Computed values

When the (100) surface of Ba2Ru3O9 (I23) (ending in half a plane of Ba over half a plane of O, half a plane of O, half a plane of Ba and RuO3) is calculated with r²SCAN, the WF is 3.0 eV.